According to r²SCAN, Mg4Pt3Zn (space group I4/mmm) has a maximum ρλ over the transport axes of 12.7 ×10⁻¹⁶ Ω m².
According to r²SCAN, ScTiRh2 (space group P4/mmm, no. 123) has a maximum ρλ over the transport axes of 14.5 ×10⁻¹⁶ Ω m².
According to r²SCAN, NiIrCu (space group Cmcm, no. 63) has a maximum ρλ over the transport axes of 16.9 ×10⁻¹⁶ Ω m².
According to r²SCAN, Ag8Ga2Al (space group C2/m, no. 12) has a maximum ρλ over the transport axes of 11.7 ×10⁻¹⁶ Ω m².
At the r²SCAN level, Th2CoSi2 (space group C2/m, no. 12) shows a maximum ρλ over the transport axes of 39.3 ×10⁻¹⁶ Ω m².